Simulation summary

## Y₂ZrNiCu₂Al₃ in Amm2, no. 38
GGA-PBEsol results
unit cell volume (18 atoms): 314.7 Å³

## CrFe₄ in C2/m, no. 12
GGA-PBEsol results
unit cell volume (10 atoms): 109.5 Å³

## KCl₃ in R3̄m, no. 166
rSCAN results
unit cell volume (hexagonal axes): 459.6 Å³
number of formula units Z: 3

## Mg₇S₂Te₅ in R3m, no. 160
MACE-MPA-0 (machine-learned potential) results
unit cell volume (hexagonal axes, 42 atoms): 1303 Å³

## rock-salt LaN in Fm-3m
HSE results
unit cell volume (Z = 4): 147.5 Å³

## SrCl₂ in Pnnm, no. 58
SevenNet-0 (machine-learned potential) results
remark: doubtful
unit cell volume (6 atoms): 206.4 Å³

## hexagonal Gd₂O₃ in P3̄m1, no. 164
GGA-PBEsol results
unit cell volume: 69.37 Å³
number of atoms in the cell: 5

## SnIBr in Pnma, no. 62
r²SCAN+rVV10 results
unit cell volume (Z = 4): 410.2 Å³

## TaTi₂Ru₃ in P4/mmm, no. 123
HSE results
unit cell volume (Z = 1): 88.02 Å³
volume per atom: 14.67 Å³

## ordered CuGaSe₁.₅S₀.₅ in C2, no. 5
MS-B86bl results
unit cell volume: 341.2 Å³
number of atoms in the cell: 16

## YSc₂Al₂As₅ in R3m, no. 160
GGA-PBE results
unit cell volume (hexagonal axes, 30 atoms): 619.7 Å³

## ZrHg in P4/mmm, no. 123
r²SCAN results
unit cell volume: 42.68 Å³
number of formula units Z: 1